Calculated properties

[r²SCANh] Ag18In9Al8BO36 (P-3m1): volume of the unit cell = 907.2 Å³, number of formula units Z = 1